First-principles data

compound  symmetry  case  expt.  theory  remark  result
Mg2WO5  Cmcm  -  -  r2SCAN  -  electron Frohlich coupling 5.19; electron polaron binding 297 meV; hole Frohlich coupling 6.04; mean longitudinal polar phonon 53 meV
MgHf₂Ni₂(100)  P4/mbm  3.6 Å thick  -  rMS-RPBEl  -  work function 3.43 eV
BaYIn  P4/nmm  -  -  r2SCAN  -  electrons per atom (filled shells, Ba 5p) 6.0; band centre from the Fermi level (filled shells, Ba 5p) -14.40 eV; electrons per atom (filled shells, Y 4d) 1.9; band centre from the Fermi level (filled shells, Y 4d) -1.42 eV; electrons per atom (filled shells, In 5s) 1.4; band centre from the Fermi level (filled shells, In 5s) -5.30 eV
Na₄Ge₂Te₅  P-1  -  -  r2SCAN+rVV10 shifted to the HSE06 gap  -  calculated onset above band gap 0.24 eV; onset of direct absorption at 10 per μm 2.21 eV; direct absorption at 589 nm 6.5 per μm; efficiency of an ideal solar cell 0.5 μm thick by direct absorption 21.4 %
MgCdSn₂P₄  I-4  -  -  r2SCAN+rVV10  -  bulk modulus 66 GPa
BaCoNb₂O₈  P-1  -  -  r2SCAN+U  -  vibrational free energy (50 K) 68 meV/atom; vibrational free energy (100 K) 66 meV/atom; vibrational free energy (200 K) 55 meV/atom; vibrational free energy (298 K) 37 meV/atom; vibrational free energy (600 K) -53 meV/atom; vibrational free energy (1000 K) -228 meV/atom
KIrHCl₆  P1  -  -  r2SCAN+rVV10 shifted to the HSE06 gap  -  refractive index at 589 nm (at 23° from c) 1.16; refractive index at 589 nm (at 62° from b) 1.21; refractive index at 589 nm (at 31° from a) 1.84
Zr₄Ni  P-1  -  -  r2SCAN  -  bulk modulus 102 GPa
TiO(SO₄)  C2/c  -  TiO(SO4) (orthorhombic, Pmn21): density 2.96 g/cm³  r2SCAN  -  energy above hull 0.0 meV/atom; cohesive energy 5.34 eV/atom; density 3.16 g/cm³
LaRhPdIn2  P4/nmm  -  -  r2SCAN  -  electrons per atom (filled shells, La 5d) 1.9; band centre from the Fermi level (filled shells, La 5d) -2.34 eV; electrons per atom (filled shells, La 4f) 0.2; band centre from the Fermi level (filled shells, La 4f) -1.64 eV; electrons per atom (filled shells, Pd 4d) 9.3; band centre from the Fermi level (filled shells, Pd 4d) -3.21 eV
Sr₃P₃N₇  P2/c  calculated at 300 K  -  r2SCAN  -  median free path (heat carriers) 49 nm; median speed (heat carriers) 3.3 km/s; median lifetime (heat carriers) 13 ps
RuPdAs₆  C2/m  -  -  r2SCAN  -  mean Bader charge (Ru) 0.02 e; mean Bader charge (Pd) -0.12 e; mean Bader charge (As) 0.02 e
La₂B₃Cl  P-6m2  -  -  r2SCAN  -  bulk modulus 76 GPa
Mg₃ReN₄  Pmn2₁  -  -  r2SCAN  -  nearest neighbours (Re–N) 1.86 Å; nearest neighbours (Mg–N) 2.06 Å
HfMn₅Al₇  Imm2  -  -  r2SCAN  -  resistivity times mean free path along worst axis 39.4 ×10⁻¹⁶ Ω m²
Mg₆InSn  P4/mmm  -  -  r2SCAN  -  bulk modulus 46 GPa
Na₂Tl₇  P-31m  -  -  r2SCAN  -  plasma frequency 4.96 eV; rms Fermi velocity 7.84 ×10⁵ m/s; resistivity times mean free path 17.2 ×10⁻¹⁶ Ω m²; lowest plasma frequency 4.22 eV; highest plasma frequency 5.28 eV; resistivity times mean free path along best axis 16.0 ×10⁻¹⁶ Ω m²
Na₂PbVBr₆  R3  -  -  HSE06  -  sizes of the largest moments within atomic spheres (V) 2.61 μB
Bi₆SeO₁₂  R-3  calculated at 300 K  -  r2SCAN  -  lattice thermal conductivity (a) 1.3 W/(m K); lattice thermal conductivity (b) 1.3 W/(m K); lattice thermal conductivity (c) 2.3 W/(m K)
Zn₄MnSe₅  Cm  -  -  r2SCAN  -  distance to the next valence band of its spin 0.01 eV
GeSb₂Te₄(0001) [R-3m] grown on Bi₂Se₃(0001) [R-3m]  -  -  -  r2SCAN+rVV10  -  work of separation 0.32 J/m²; shortest distance across 3.77 Å
NaV3O7  C2  -  -  r2SCAN+U  -  energy of formation -2.43 eV per atom
CaAgZn  Pnma  -  -  r2SCAN  -  nearest neighbours (Ag–Zn) 2.66 Å; nearest neighbours (Ca–Ag) 3.15 Å
Sr₃La₄O₉  Cc  mobile holes (h⁺)  -  HSE06 with spin–orbit coupling  -  Seebeck coefficient at 600 K (doping 1e+18 per cm³) 774 μV/K; Seebeck coefficient at 600 K (doping 1e+19 per cm³) 575 μV/K; Seebeck coefficient at 600 K (doping 1e+20 per cm³) 377 μV/K; Seebeck coefficient at 600 K (doping 1e+21 per cm³) 182 μV/K
melt-quenched amorphous Si₁₈As₂₉S₅₃  -  -  -  a learned potential  -  density 2.449 g/cm³; number density 33.691 atoms/nm³; mean coordination 2.662
UCo₃  R-3m  (0001) in-plane biaxial strain of +1.5%  -  PBEsol  -  density of states within about 0.4 eV of the Fermi level 1.663 states/eV per atom; energy relative to the unstrained cell 7.634 meV/atom; mean in-plane stress, positive in tension 6.312 GPa
CsLaS₂  R-3m  -  -  r2SCAN+rVV10 and r2SCAN  -  electron Frohlich coupling 2.26; electron polaron binding 75 meV; electron polaron mass 0.93 m_e; mean longitudinal polar phonon 32 meV
Ti₂AsTe₆  C2/m  -  -  r2SCAN+rVV10  -  states at the Fermi level per eV per atom of its element (Ti 3d) 0.33; states at the Fermi level per eV per atom of its element (As 4s) 0.082; states at the Fermi level per eV per atom of its element (As 4p) 0.11; states at the Fermi level per eV per atom of its element (Te 5s) 0.005; states at the Fermi level per eV per atom of its element (Te 5p) 0.36
kotulskite (PdTe)  -  (10-10) in-plane biaxial strain of -1.2%  -  PET-MAD-S 1.6 (machine-learned potential)  -  lowest optical phonon at the zone centre (negative if imaginary) 55.52 cm⁻¹
BeGeAs₂(111)  I-42d  -  -  r2SCAN+rVV10  may be polar  surface energy 1.19 J/m²
Sn₂HfSiO₈  Imm2  -  -  PBEsol  -  bulk modulus 214 GPa
LiCr₅S₈  Cm  -  -  r2SCAN  -  mean Bader charge (Li) 0.91 e; mean Bader charge (Cr) 1.39 e; mean Bader charge (S) -0.98 e